- Mg$_{4}$TeSe$_{3}$ in R3m: r²SCAN band gap E$_{g}$ neglecting spin-orbit coupling (r2SCAN) 2.23 eV
- Cs2LiInCl6 in R-3m: r²SCAN band gap E$_{g}$ neglecting spin-orbit coupling (r2SCAN) 4.02 eV
- Y4N2Te2S in C2/m: r²SCAN band gap E$_{g}$ neglecting spin-orbit coupling (r2SCAN) 1.17 eV
- CsMoSbO$_{6}$ in Ima2: r²SCAN band gap E$_{g}$ neglecting spin-orbit coupling (r2SCAN) 2.87 eV
- C16H13BrO2 in P21: r²SCAN band gap E$_{g}$ neglecting spin-orbit coupling (r2SCAN) 2.74 eV
- NaAgTiCl6 in P312: r²SCAN band gap E$_{g}$ neglecting spin-orbit coupling (r2SCAN) 1.22 eV
- Cs$_{2}$La$_{2}$TeS$_{3}$ in P3m1: r²SCAN band gap E$_{g}$ neglecting spin-orbit coupling (r2SCAN) 1.81 eV
- C2H8AgClN2O4 in P21/c: r²SCAN band gap E$_{g}$ neglecting spin-orbit coupling (r2SCAN) 4.04 eV
- Ag$_{2}$SnSe$_{2}$S in Cmc2$_{1}$: r²SCAN band gap E$_{g}$ neglecting spin-orbit coupling (r2SCAN) 0.26 eV
- CsLi2TeI in I4mm: r²SCAN band gap E$_{g}$ neglecting spin-orbit coupling (r2SCAN) 3.27 eV
- PbNbF$_{7}$ in P2$_{1}$/m: r²SCAN band gap E$_{g}$ neglecting spin-orbit coupling (r2SCAN) 4.77 eV
- Ba6Rh2AsBr3 in No. 12: r²SCAN band gap E$_{g}$ neglecting spin-orbit coupling (r2SCAN) 1.18 eV
- BiSbO3 in Pnnm: r²SCAN band gap E$_{g}$ neglecting spin-orbit coupling (r2SCAN) 3.22 eV